Simulation summary

| formula | symmetry | functional | excess of the least direct gap over the band gap by DD-r2SCANH [eV] |
|---|---|---|---|
| InBO<sub>2</sub> | R-3c | DD-r²SCANH with spin-orbit coupling | 0.13 |
| NaBF<sub>4</sub> | P-4 | DD-r²SCANH | 0.07 |
| YBr<sub>3</sub> | P6<sub>3</sub>/m | DD-r²SCANH with spin-orbit coupling | 0.00 |
| TlBrO3 | R3m | DD-r²SCANH with spin-orbit coupling | 0.43 |
| ilmenite-type ZnSiO<sub>3</sub> | - | DD-r²SCANH with spin-orbit coupling | 0.21 |
| KSrCl<sub>3</sub> | R-3 | DD-r²SCANH with spin-orbit coupling | 0.00 |
| Ba<sub>3</sub>In<sub>2</sub>I<sub>8</sub> | C2 | DD-r²SCANH with spin-orbit coupling | 0.10 |
| RhAsO<sub>4</sub> | I4<sub>1</sub>md | DD-r²SCANH with spin-orbit coupling | 0.29 |
| Zn<sub>3</sub>TeO<sub>6</sub> | R3 | DD-r²SCANH with spin-orbit coupling | 0.03 |
| calciotantite (CaTa<sub>4</sub>O<sub>11</sub>) | - | DD-r²SCANH with spin-orbit coupling | 0.16 |
| LiCdBSe<sub>3</sub> | Cc | DD-r²SCANH with spin-orbit coupling | 0.12 |
| K2ZnGeSe4 | I-4 | DD-r²SCANH with spin-orbit coupling | 0.00 |